{"formula": "CrFe₂Pd₈", "sg": "C2/m, monoclinic", "xc": "r²SCAN", "remark": "not the ground state", "cell volume V (22 atoms) [Å³]": 320.2}
{"formula": "α-quartz germanium dioxide", "xc": "LDA", "volume of the unit cell (9 atoms) [Å³]": 116.3}
{"formula": "HfTiOS", "sg": "P63mc", "xc": "HSEsol+SOC", "unit cell volume (Z = 2) [Å³]": 101.2}
{"formula": "ordered LuSe₀.₇₅S₀.₂₅", "sg": "Pm3̄m, cubic", "xc": "PET-MAD-S 1.6 (machine-learned potential)", "volume of the unit cell [Å³]": 171.9, "number of atoms in the cell": 8}
{"formula": "SiTiZr", "sg": "P4/nmm, tetragonal", "xc": "r2SCAN-L", "unit-cell volume [Å³]": 105.5, "number of formula units Z": 2}
{"formula": "CLa₃Tl", "sg": "Pm3̄m, cubic", "xc": "rev-vdW-DF2", "unit cell volume (5 atoms) [Å³]": 144.2, "volume per atom [Å³]": 28.84}
{"formula": "MoNiP", "sg": "Pnma, orthorhombic", "xc": "r²SCAN", "conventional cell volume (Z = 4) [Å³]": 145.8}
{"formula": "SrCaZr2O6", "sg": "Fm-3m", "xc": "MACE-MPA-0 (machine-learned potential)", "unit cell volume [Å³]": 583.7, "number of atoms in the cell": 40, "volume per atom [Å³]": 14.59}
{"formula": "zinc-blende BP", "sg": "F-43m", "xc": "LDA", "unit cell volume [Å³]": 90.69, "number of atoms in the cell": 8, "volume per atom [Å³]": 11.34}
{"formula": "spinel CuGa2O4", "sg": "Fd-3m", "xc": "PET-OMat-S (machine-learned potential)", "unit-cell volume [Å³]": 602.3, "number of formula units Z": 8}
{"formula": "Na₂O₄Rb₂Th", "sg": "C2/m, monoclinic", "xc": "r²SCAN", "unit cell volume [Å³]": 352.2, "number of formula units Z": 2}
{"formula": "Li₂NbO₆Ta", "sg": "R3, rhombohedral", "xc": "SevenNet-0+D3(BJ) (machine-learned potential)", "volume of the conventional unit cell (hexagonal axes) [Å³]": 319.8, "number of formula units Z": 3, "volume per atom [Å³]": 10.66}
{"formula": "ZrRu2O7", "sg": "P21/c", "xc": "r2SCAN+rVV10", "cell volume [Å³]": 452.4, "number of atoms in the cell": 40}
{"formula": "Cl₂HgPb₂S₂", "sg": "C2/m, monoclinic", "xc": "r²SCAN", "volume of the conventional unit cell [Å³]": 415.6, "number of formula units Z": 2, "volume per atom [Å³]": 29.69}
{"formula": "Br₂ClZr", "sg": "Ama2, orthorhombic", "xc": "r2SCAN+D3(BJ)", "cell volume [Å³]": 474.2, "number of formula units Z": 4}
{"formula": "Cl₂I₄K₂Zr", "sg": "C2/m, monoclinic", "xc": "PBE0", "volume of the unit cell [Å³]": 710.4, "number of formula units Z": 2, "volume per atom [Å³]": 39.47}